Computed values

compound  space group  system  theory  remark  result
CuMg3Hg12S16  I-43m, #217  -  r2SCAN+rVV10  -  modulus of rigidity 12 GPa; Young's modulus 35 GPa
K2TbTmTe4  P2/m, #10  -  r2SCAN+rVV10 shifted to the HSE06 gap  -  refractive index n (λ → ∞) 2.50; high-frequency relative permittivity 6.25; refractive index at 589 nm 2.79; double refraction at long wavelengths 0.173; birefringence (λ = 589 nm) 0.312; photon energy hν at the 1 per micron onset of direct absorption 2.89 eV
Ba3LaScS6  R-3c, #167  CB electrons  HSE06 + SOC  -  Seebeck coefficient α for a doping density of 1e+18/cm³ at 300 K -669 μV/K; Seebeck coefficient α for a doping density of 1e+19/cm³ at 300 K -471 μV/K; Seebeck coefficient α for a doping density of 1e+20/cm³ at 300 K -272 μV/K; Seebeck coefficient α for a doping density of 1e+21/cm³ at 300 K -74 μV/K
KLaGa2I6  R3, #146  -  r2SCAN+rVV10  -  magnitude of CQ(La) 0.998 MHz; highest NQR transition frequency for La 0.214 MHz
ZrCo2NiSi5  P3m1, #156  -  r²SCAN  -  electronic density of states near the Fermi level (within about 0.2 eV) 0.374 states/eV per atom
CaIn8Bi6  R-3, #148  -  HSE  -  calculated band gap in the presence of spin-orbit coupling 0.00 eV
alpha-quartz SiO2  P3221  B on Si's site next to interstitial F  r²SCAN  B_Si–F_i(-2) is lower with its parts further apart; B_Si–F_i can rearrange into a lower defect; F_i can rearrange into a lower defect  association energy (B_Si^{-} + F_i^{-} ⇌ (B_Si-F_i)^{2-}, positive means attraction) -1.52 eV
Ca2CeMoO6  P21/c  -  r2SCAN+U  -  enthalpy of formation -3.04 eV/atom
Ba10Bi7Sb3O30  P-1, #2  v_O, Wyckoff 2i, x = 0.37, y = 0.57, z = 0.12, growth conditions giving the defect its lowest formation energy  r2SCAN with HSE06 band edges  further charges may be stable  energy of formation for net charge +2 with the electron chemical potential at the VBM -0.04 eV; energy of formation for net charge 0 with the electron chemical potential at the VBM 0.82 eV; energy of formation for net charge -1 with the electron chemical potential at the VBM 2.06 eV; energy of formation for net charge -2 with the electron chemical potential at the VBM 3.07 eV
HfTiAu2  P4mm  at 10 GPa  HSE  -  lowest ω_opt(Γ) (< 0 if imaginary) 114.5 1/cm
YAgAuZn  F-43m  -  r²SCAN  -  number of 4d electrons per yttrium atom in filled states 2.5; band center ε_4d − EF of occupied Y states -2.62 eV; number of 4d electrons per silver atom in filled states 9.8; band center ε_4d − EF of occupied Ag states -5.26 eV; number of 5d electrons per gold atom in filled states 9.6; band center ε_5d − EF of occupied Au states -4.89 eV
amorphous In80W20 oxide  -  -  r2SCAN+rVV10  a learned potential made the glass  mass density ρm 6.841 g/cm³; Young's modulus 85.933 GPa; average cation coordination number 5.567; average nearest-neighbor bond length 2.098 Å; E_form -1.915 eV/atom
K3NpF6  P21/c, #14  -  r²SCAN  -  magnetic moment per atom 0.40 Bohr magnetons per atom
Ti5VZn4  P4/mmm, #123  -  r²SCAN  -  magnetic moment per atom 0.00 Bohr magnetons per atom
Y5Ga3  P63/mcm, #193  -  r²SCAN  -  magnetic moment per atom 0.11 Bohr magnetons per atom
AgCuS  Cmcm, #63  -  r2SCAN + SOC  The undoped crystal's own electrons and holes change the coefficient by 10 μV/K or more up to 10¹⁹ per cm³ at 600 K and up to 10²⁰ at 900 K, and the second set's often at heavier doping and lower temperature too. Those values, of which some even have their sign reversed, hang on the gap, and on giving electrons and holes the same relaxation time. r2SCAN usually makes a gap too narrow. HSE06 gives these bands a gap of 1.03 eV  ratio of a-axis electrical conductivity to relaxation time at 300 K without doping 0.0013 ×10¹⁸ per Ω m s; ratio of a-axis electrical conductivity to relaxation time at 600 K without doping 0.20 ×10¹⁸ per Ω m s; ratio of a-axis electrical conductivity to relaxation time at 900 K without doping 1.5 ×10¹⁸ per Ω m s; intrinsic σ/τ along b at 900 K 0.86 ×10¹⁸ per Ω m s